[r2SCAN] Li2RhIn (F-43m): conventional cell volume = 245.8 Å³, number of atoms in the cell = 16
[r2SCAN] ScNiRuGa (F-43m): cell volume = 225.6 Å³, number of atoms in the cell = 16
[r2SCAN+D3(BJ)] Ag2TeBr6 (R-3): volume of the conventional unit cell (hexagonal axes) = 790.1 Å³, number of formula units Z = 3
[r2SCAN+rVV10] Sr2CaNi3Si6 (C2/m): unit cell volume (24 atoms) = 438.6 Å³
[r2SCAN+rVV10] Rb2PuBr4Cl2 (C2/m): volume of the unit cell (18 atoms) = 592.9 Å³, volume per atom = 32.94 Å³
[optB88-vdW] WMoSi2C4 (P3m1): volume of the unit cell = 92.91 Å³, number of atoms in the cell = 8
[r2SCAN] Li2WO4 (I-42d): unit cell volume (Z = 4) = 350.8 Å³
[r2SCAN] ZrCoSi (Cmcm): volume of the unit cell = 175.5 Å³, number of formula units Z = 4
[r2SCAN] Ir4Ga3Ge (P4/mmm): cell volume (Z = 1) = 112.2 Å³, volume per atom = 14.03 Å³
[r2SCAN] CuInSn (F-43m): unit cell volume = 256.3 Å³, number of atoms in the cell = 12
[PBEsol] MgSc2O4 (Fd-3m): unit cell volume (56 atoms) = 663.3 Å³
[r2SCAN] TaNiPd2 (I4/mmm): cell volume V = 113.6 Å³, number of formula units Z = 2, volume per atom = 14.20 Å³
[LDA] Zr3C2 (P-3m1): conventional cell volume (Z = 1) = 74.84 Å³
[vdW-DF2] Zn2Pb3SnS6 (P3m1) (remark: doubtful: this method may have relaxed the cell to another structure than the given one): cell volume (12 atoms) = 323.4 Å³
[r2SCAN] Zr2PdNi3In2 (P-4m2): unit cell volume (8 atoms) = 128.4 Å³
[PBEsol] V2CO (R-3m): unit cell volume (hexagonal axes) = 108.8 Å³, number of formula units Z = 3